Computed values

[r2SCAN meta-GGA] KYbS2 (space group R-3m): B/G ratio = 1.60, longitudinal speed of sound = 4.28 km/s, shear wave velocity = 2.50 km/s, average sound speed v_avg = 2.77 km/s, Debye temperature (Θ_D) = 281 K, lower limit of lattice thermal conductivity = 0.60 W/(m K)
[r2SCAN+rVV10] S₃SnTi (space group No. 62): B/G ratio = 1.57, longitudinal speed of sound = 4.04 km/s, shear wave velocity = 2.37 km/s, average sound speed v_avg = 2.63 km/s, Debye temperature (Θ_D) = 281 K, lower limit of lattice thermal conductivity = 0.63 W/(m K)
[r2SCAN meta-GGA] Ca₂Ge₃IrNi₄ (space group No. 115) (remark: metallic, and in good metals electrons carry most of the heat): B/G ratio = 3.25, longitudinal speed of sound = 4.75 km/s, shear wave velocity = 2.22 km/s, average sound speed v_avg = 2.50 km/s, Debye temperature (Θ_D) = 295 K, lower limit of lattice thermal conductivity = 0.81 W/(m K)
[r2SCAN+rVV10] BiTeI (space group P3m1): B/G ratio = 1.74, longitudinal speed of sound = 2.33 km/s, shear wave velocity = 1.33 km/s, average sound speed v_avg = 1.48 km/s, Debye temperature (Θ_D) = 131 K, lower limit of lattice thermal conductivity = 0.24 W/(m K)
[r2SCAN meta-GGA] CePt3B (space group P4mm) (remark: metallic, and in good metals electrons carry most of the heat): B/G ratio = 2.71, longitudinal speed of sound = 4.21 km/s, shear wave velocity = 2.09 km/s, average sound speed v_avg = 2.35 km/s, Debye temperature (Θ_D) = 275 K, lower limit of lattice thermal conductivity = 0.72 W/(m K)
[r2SCAN+rVV10] C9H14AgN3O5 (space group P-1): B/G ratio = 3.05, longitudinal speed of sound = 3.60 km/s, shear wave velocity = 1.72 km/s, average sound speed v_avg = 1.93 km/s, Debye temperature (Θ_D) = 277 K, lower limit of lattice thermal conductivity = 0.91 W/(m K)
[r2SCAN meta-GGA] Al₂Co (space group No. 123) (remark: metallic, and in good metals electrons carry most of the heat): B/G ratio = 1.64, longitudinal speed of sound = 7.56 km/s, shear wave velocity = 4.38 km/s, average sound speed v_avg = 4.87 km/s, Debye temperature (Θ_D) = 592 K, lower limit of lattice thermal conductivity = 1.5 W/(m K)
[r2SCAN meta-GGA] Gd₂O₆Ru (space group No. 15): B/G ratio = 2.46, longitudinal speed of sound = 5.19 km/s, shear wave velocity = 2.66 km/s, average sound speed v_avg = 2.98 km/s, Debye temperature (Θ_D) = 377 K, lower limit of lattice thermal conductivity = 1.1 W/(m K)
[r2SCAN meta-GGA] Ir₅MnV₄ (space group No. 123) (remark: metallic, and in good metals electrons carry most of the heat): B/G ratio = 2.16, longitudinal speed of sound = 5.39 km/s, shear wave velocity = 2.89 km/s, average sound speed v_avg = 3.22 km/s, Debye temperature (Θ_D) = 401 K, lower limit of lattice thermal conductivity = 1.1 W/(m K)
[r2SCAN meta-GGA] Mn4Co5Zn (space group P4/mmm) (remark: metallic, and in good metals electrons carry most of the heat): B/G ratio = 1.79, longitudinal speed of sound = 6.26 km/s, shear wave velocity = 3.54 km/s, average sound speed v_avg = 3.94 km/s, Debye temperature (Θ_D) = 519 K, lower limit of lattice thermal conductivity = 1.5 W/(m K)
[r2SCAN meta-GGA] TiMoGa (space group I4/mmm) (remark: metallic, and in good metals electrons carry most of the heat): B/G ratio = 3.11, longitudinal speed of sound = 5.63 km/s, shear wave velocity = 2.67 km/s, average sound speed v_avg = 3.00 km/s, Debye temperature (Θ_D) = 354 K, lower limit of lattice thermal conductivity = 0.96 W/(m K)
[r2SCAN meta-GGA] Ni₂Sn₂Y (space group No. 12) (remark: metallic, and in good metals electrons carry most of the heat): B/G ratio = 3.24, longitudinal speed of sound = 4.35 km/s, shear wave velocity = 2.04 km/s, average sound speed v_avg = 2.29 km/s, Debye temperature (Θ_D) = 254 K, lower limit of lattice thermal conductivity = 0.65 W/(m K)
[r2SCAN meta-GGA] Mg8IrIn2 (space group Immm) (remark: metallic, and in good metals electrons carry most of the heat): B/G ratio = 1.85, longitudinal speed of sound = 4.39 km/s, shear wave velocity = 2.46 km/s, average sound speed v_avg = 2.74 km/s, Debye temperature (Θ_D) = 295 K, lower limit of lattice thermal conductivity = 0.68 W/(m K)
[r2SCAN meta-GGA] Bi₃In₃Y₁₀ (space group No. 189) (remark: metallic, and in good metals electrons carry most of the heat): B/G ratio = 1.46, longitudinal speed of sound = 4.21 km/s, shear wave velocity = 2.52 km/s, average sound speed v_avg = 2.78 km/s, Debye temperature (Θ_D) = 269 K, lower limit of lattice thermal conductivity = 0.54 W/(m K)
[r2SCAN meta-GGA] Sr4Zr3TiO12 (space group P-1): B/G ratio = 1.82, longitudinal speed of sound = 7.30 km/s, shear wave velocity = 4.11 km/s, average sound speed v_avg = 4.57 km/s, Debye temperature (Θ_D) = 573 K, lower limit of lattice thermal conductivity = 1.5 W/(m K)
[r2SCAN+rVV10] Cl₄InKZn (space group No. 11): B/G ratio = 3.49, longitudinal speed of sound = 2.72 km/s, shear wave velocity = 1.24 km/s, average sound speed v_avg = 1.40 km/s, Debye temperature (Θ_D) = 138 K, lower limit of lattice thermal conductivity = 0.32 W/(m K)
[r2SCAN meta-GGA] Ca2NiIn8 (space group P4/mmm) (remark: metallic, and in good metals electrons carry most of the heat): B/G ratio = 1.88, longitudinal speed of sound = 3.62 km/s, shear wave velocity = 2.02 km/s, average sound speed v_avg = 2.25 km/s, Debye temperature (Θ_D) = 233 K, lower limit of lattice thermal conductivity = 0.52 W/(m K)
[r2SCAN meta-GGA] Ti4PN2 (space group Cmcm) (remark: metallic, and in good metals electrons carry most of the heat): B/G ratio = 1.93, longitudinal speed of sound = 8.49 km/s, shear wave velocity = 4.70 km/s, average sound speed v_avg = 5.23 km/s, Debye temperature (Θ_D) = 684 K, lower limit of lattice thermal conductivity = 1.9 W/(m K)
[r2SCAN meta-GGA] Bi₂IO₄Sm (space group No. 123): B/G ratio = 1.79, longitudinal speed of sound = 3.85 km/s, shear wave velocity = 2.18 km/s, average sound speed v_avg = 2.42 km/s, Debye temperature (Θ_D) = 271 K, lower limit of lattice thermal conductivity = 0.64 W/(m K)
[r2SCAN meta-GGA] Mg4Pd5Sn6 (space group R3m) (remark: metallic, and in good metals electrons carry most of the heat): B/G ratio = 2.92, longitudinal speed of sound = 4.25 km/s, shear wave velocity = 2.06 km/s, average sound speed v_avg = 2.31 km/s, Debye temperature (Θ_D) = 249 K, lower limit of lattice thermal conductivity = 0.61 W/(m K)
[r2SCAN meta-GGA] AgLa₅Mg₄ (space group No. 123) (remark: metallic, and in good metals electrons carry most of the heat): B/G ratio = 1.88, longitudinal speed of sound = 3.63 km/s, shear wave velocity = 2.03 km/s, average sound speed v_avg = 2.25 km/s, Debye temperature (Θ_D) = 214 K, lower limit of lattice thermal conductivity = 0.44 W/(m K)
[r2SCAN meta-GGA] Pd4Pt2Cu3 (space group C2/m) (remark: metallic, and in good metals electrons carry most of the heat): B/G ratio = 4.29, longitudinal speed of sound = 4.34 km/s, shear wave velocity = 1.83 km/s, average sound speed v_avg = 2.07 km/s, Debye temperature (Θ_D) = 256 K, lower limit of lattice thermal conductivity = 0.77 W/(m K)
[r2SCAN meta-GGA] palladium(II) selenide (PdSe) (space group No. 84): B/G ratio = 4.17, longitudinal speed of sound = 4.22 km/s, shear wave velocity = 1.80 km/s, average sound speed v_avg = 2.03 km/s, Debye temperature (Θ_D) = 223 K, lower limit of lattice thermal conductivity = 0.59 W/(m K)
[r2SCAN meta-GGA] Ga₃Mg₃Pd₂Pt (space group No. 189) (remark: metallic, and in good metals electrons carry most of the heat): B/G ratio = 4.37, longitudinal speed of sound = 4.23 km/s, shear wave velocity = 1.77 km/s, average sound speed v_avg = 2.00 km/s, Debye temperature (Θ_D) = 232 K, lower limit of lattice thermal conductivity = 0.66 W/(m K)
[r2SCAN+U] CoAl2TeO8 (space group Cmmm): B/G ratio = 1.64, longitudinal speed of sound = 8.72 km/s, shear wave velocity = 5.06 km/s, average sound speed v_avg = 5.61 km/s, Debye temperature (Θ_D) = 791 K, lower limit of lattice thermal conductivity = 2.3 W/(m K)
[r2SCAN meta-GGA] F₂K₉O₃₂Si₁₂Y₃ (space group No. 2): B/G ratio = 1.72, longitudinal speed of sound = 6.05 km/s, shear wave velocity = 3.46 km/s, average sound speed v_avg = 3.84 km/s, Debye temperature (Θ_D) = 463 K, lower limit of lattice thermal conductivity = 1.2 W/(m K)
[r2SCAN+U] bismuth nickel manganese oxide (Bi₂NiMnO₆) (space group No. 15): B/G ratio = 1.92, longitudinal speed of sound = 5.11 km/s, shear wave velocity = 2.83 km/s, average sound speed v_avg = 3.15 km/s, Debye temperature (Θ_D) = 413 K, lower limit of lattice thermal conductivity = 1.2 W/(m K)
[r2SCAN meta-GGA] Sr2LaTaN4 (space group Pmn21): B/G ratio = 5.42, longitudinal speed of sound = 4.26 km/s, shear wave velocity = 1.64 km/s, average sound speed v_avg = 1.86 km/s, Debye temperature (Θ_D) = 205 K, lower limit of lattice thermal conductivity = 0.58 W/(m K)
[r2SCAN meta-GGA] AlCaPt₂ (space group No. 59) (remark: metallic, and in good metals electrons carry most of the heat): B/G ratio = 2.55, longitudinal speed of sound = 3.40 km/s, shear wave velocity = 1.73 km/s, average sound speed v_avg = 1.93 km/s, Debye temperature (Θ_D) = 212 K, lower limit of lattice thermal conductivity = 0.51 W/(m K)
[r2SCAN meta-GGA] AuCa₃In₃Si₂ (space group No. 189) (remark: metallic, and in good metals electrons carry most of the heat): B/G ratio = 1.40, longitudinal speed of sound = 4.57 km/s, shear wave velocity = 2.76 km/s, average sound speed v_avg = 3.06 km/s, Debye temperature (Θ_D) = 320 K, lower limit of lattice thermal conductivity = 0.69 W/(m K)
[r2SCAN meta-GGA] YBCO (Ba2YCu3O7) (remark: metallic, and in good metals electrons carry most of the heat): B/G ratio = 1.94, longitudinal speed of sound = 5.76 km/s, shear wave velocity = 3.19 km/s, average sound speed v_avg = 3.55 km/s, Debye temperature (Θ_D) = 447 K, lower limit of lattice thermal conductivity = 1.2 W/(m K) [measured: longitudinal speed of sound = 4.2 km/s (ceramic, 300 K), transverse speed of sound = 2.6 km/s (ceramic, 300 K), Debye temperature = 425 K]
[r2SCAN meta-GGA] CuMgRh₂Sc₄ (space group No. 166) (remark: metallic, and in good metals electrons carry most of the heat): B/G ratio = 3.66, longitudinal speed of sound = 5.08 km/s, shear wave velocity = 2.27 km/s, average sound speed v_avg = 2.57 km/s, Debye temperature (Θ_D) = 292 K, lower limit of lattice thermal conductivity = 0.78 W/(m K)